Computed values

Cu5FeIn6O13 (space group P-6m2, #187) (element: Fe) was studied in PBEsol+U+V, where its mean Hubbard parameter U from linear-response calculations equals 6.31 eV, its average intersite interaction V with the ligands from linear-response theory equals 1.24 eV and its PBEsol+U+V d-orbital weight at the VBM equals 73 %.